Calculated properties

* Nd3Cu4Ge4 [Immm], (121) surface: r²SCAN r2SCAN E_ads(H2, molecular) -0.16 eV